Simulation summary

tetragonal WO3 (P4/nmm, No. 129) | r2SCAN+rVV10 | unit cell volume (8 atoms): 110.6 Å³
AsNbO4 (Pnna, No. 52) | r²SCAN | unit-cell volume (Z = 4): 322.7 Å³
MgWO4 (P2/c) | r2SCAN+rVV10 | conventional cell volume: 144.6 Å³ | number of formula units Z: 2
Ga2SeS (Cm) | HSE06+D3 | cell volume: 580.4 Å³ | number of atoms in the cell: 24
CrPS4 (C2/m, No. 12) | PBE | unit cell volume: 587.8 Å³ | number of atoms in the cell: 24 | volume per atom: 24.49 Å³
NbTi2CN2 (Imm2, No. 44) | PBE | unit-cell volume: 123.4 Å³ | number of formula units Z: 2 | volume per atom: 10.28 Å³
WO2Cl2 (Pmc2_1, No. 26) | r2SCAN+rVV10 | volume of the conventional unit cell (Z = 2): 235.1 Å³
PtSTe (F-43m, No. 216) | PBE | unit-cell volume (48 atoms): 1241 Å³